Simulation summary

compound & space group & method & C$_{abs}$/V of a small sphere in water (400–700 nm) [μm²/μm³] & C$_{abs}$/V of a small sphere in water (700–1350 nm) [μm²/μm³] \\
\hline
AgSn$_{5}$As$_{4}$ & I4/mmm & r2SCAN & 7.6 & 2.6 \\
TiTa$_{5}$W$_{2}$ & I4/mmm & r2SCAN & 14 & 5.5 \\
V$_{3}$Mo$_{3}$Ge$_{2}$ & R32 & r2SCAN & 8.4 & 3.0 \\
iron platinum (FePt) & Pmma & r2SCAN & 12 & 5.4 \\